crystal & space group & functional & result \\
\hline
cubic vanadium(II) oxide & - & vdW-DF2 & cell volume V 82.80 Å³; number of atoms in the cell 8 \\
tetragonal Zr2As3Se & P4mm & r2SCAN+rVV10 & cell volume V 116.0 Å³; number of atoms in the cell 6 \\
rhombohedral InSCl & R3m & HSE06+D3 & cell volume V (hexagonal axes) 255.1 Å³; number of atoms in the cell 9 \\
tetragonal AgCuCdGeSe4 & I-4 & r2SCAN & cell volume V 394.8 Å³; number of atoms in the cell 16 \\
cubic argentous oxide & Pn-3m & PBEsol & cell volume V 104.3 Å³; number of formula units Z 2 \\
orthorhombic TlFe2Se2 & Cmcm & r2SCAN & cell volume V (20 atoms) 436.2 Å³; volume per atom 21.81 Å³ \\
alpha-bismuth orthoniobate & - & PBEsol & cell volume V (24 atoms) 337.0 Å³; volume per atom 14.04 Å³ \\
orthorhombic MnAg3 & Pmm2 & PBE & cell volume V 68.89 Å³; number of atoms in the cell 4; volume per atom 17.22 Å³ \\
monoclinic ScAlGaN3 & C2/c & PBE & cell volume V 239.5 Å³; number of formula units Z 4 \\
cubic Nb3Zn & Pm-3m & LDA & cell volume V (Z = 1) 64.60 Å³ \\
triclinic Sr2Sn2V4WMoO22 & P1 & r2SCAN & cell volume V 469.4 Å³; number of formula units Z 1 \\
CdGa4Sb4Se & R3m & MS0 & cell volume V (hexagonal axes) 865.8 Å³; number of formula units Z 3 \\